First-principles data

r2SCAN with HSE06 band edges gives the point defect Se(As) in monoclinic GeAs2O4 in P2_1/c, #14 (4e Wyckoff site, (x, y, z) = (0.38, 0.14, -0.0)) a zero-phonon transition energy for electron capture by the q = +1 defect of 2.01 eV and a classical electron capture barrier ΔEb (initial charge +1) of 0.03 eV.
r2SCAN with HSE06 band edges gives the point defect Be(B) in monoclinic YBS3O12 in C2/c, #15 (remark: further charges may be stable) a zero-phonon transition energy for electron capture by the q = 0 defect of 5.66 eV, an E_rel (e⁻ capture at q = 0) of 1.57 eV, an average phonon energy ⟨ħω⟩ for electron trapping at a defect of charge 0 of 84 meV, a lower bound on the HR factor for electron capture at charge 0 of 18.7, a classical electron capture barrier ΔEb (initial charge 0) of 2.66 eV and a luminescence band maximum for radiative capture of an electron by the defect with charge 0 of 4.09 eV.
r2SCAN with HSE06 band edges predicts that the point defect Ga(i) in monoclinic gallium(III) sulfide in Cc, #9 (remark: further charges may be stable) has a zero-phonon line for hole capture in charge state +2 of 1.49 eV, a reorganization energy for hole capture by the q = +2 defect of 0.80 eV, an average phonon energy for hole capture in charge state +2 of 32 meV, a S (Huang–Rhys, lower bound) for h⁺ capture at q = +2 of 25.2, a classical barrier for nonradiative hole capture in charge state +2 of 0.15 eV and an emission peak energy for radiative hole capture in charge state +2 of 0.69 eV.
r2SCAN with HSE06 band edges gives Dy on Rb's site in RbDyO2 in R-3m (remark: further charges may be stable) a zero-phonon line for hole capture in charge state +1 of 4.33 eV, a reorganization energy for hole capture by the q = +1 defect of 1.26 eV, an average phonon energy for hole capture in charge state +1 of 40 meV, a S (Huang–Rhys, lower bound) for h⁺ capture at q = +1 of 31.9, a classical barrier for nonradiative hole capture in charge state +1 of 1.86 eV and an emission peak energy for radiative hole capture in charge state +1 of 3.07 eV.
r2SCAN+rVV10 with HSE06 band edges gives Se on Zn's site in MgZnSe2 in Pmn21 a zero-phonon line for hole capture in charge state -1 of 2.04 eV, a reorganization energy for hole capture by the q = -1 defect of 0.90 eV, an average phonon energy for hole capture in charge state -1 of 17 meV, a S (Huang–Rhys, lower bound) for h⁺ capture at q = -1 of 52.3, a classical barrier for nonradiative hole capture in charge state -1 of 0.36 eV and an emission peak energy for radiative hole capture in charge state -1 of 1.14 eV.
r2SCAN with HSE06 band edges predicts that Cl on O's site in Lu(SeO3)F in P21/m (site 2e at 0.08 0.25 0.47) has a zero-phonon transition energy for electron capture by the q = +1 defect of 3.18 eV, an E_rel (e⁻ capture at q = +1) of 1.73 eV, an average phonon energy ⟨ħω⟩ for electron trapping at a defect of charge +1 of 52 meV, a lower bound on the HR factor for electron capture at charge +1 of 33.4, a classical electron capture barrier ΔEb (initial charge +1) of 0.30 eV and a luminescence band maximum for radiative capture of an electron by the defect with charge +1 of 1.45 eV.
r2SCAN with HSE06 band edges gives Zr on Y's site in YSc3O6 in Ia-3 a zero-phonon line for hole capture in charge state 0 of 4.83 eV, a reorganization energy for hole capture by the q = 0 defect of 0.94 eV, an average phonon energy for hole capture in charge state 0 of 69 meV, a S (Huang–Rhys, lower bound) for h⁺ capture at q = 0 of 13.6, a classical barrier for nonradiative hole capture in charge state 0 of 4.02 eV and an emission peak energy for radiative hole capture in charge state 0 of 3.89 eV.
r2SCAN with HSE06 band edges predicts that the point defect N(Sb) in monoclinic magnesium tantalum iridium antimonide (MgTa2Ir3Sb3) in Cc, #9 (Wyck. 4a, frac. coords. 0.27 0.42 0.75) (remark: further charges may be stable) has a zero-phonon line for hole capture in charge state -4 of 0.84 eV, a reorganization energy for hole capture by the q = -4 defect of 0.07 eV, an emission peak energy for radiative hole capture in charge state -4 of 0.76 eV and a PL FWHM (300 K, hole capture, initial charge -4) of 0.14 eV.